Calculated properties

According to BEEF-vdW, NiCr2O4 (space group Fd-3m) has a unit cell volume (56 atoms) of 591.9 Å³ and a volume per atom of 10.57 Å³.

According to SevenNet-0 (machine-learned potential), NbV4W5 (space group P4/mmm) has a unit cell volume (Z = 1) of 153.4 Å³.